Calculated properties

- palladosilicide (Pd₂Si): r2SCAN+rVV10 volume of the conventional unit cell (Z = 3) 125.7 Å³
- Tl₂O (#164): HSE06+D3 volume of the conventional unit cell (Z = 1) 66.00 Å³, volume per atom 22.00 Å³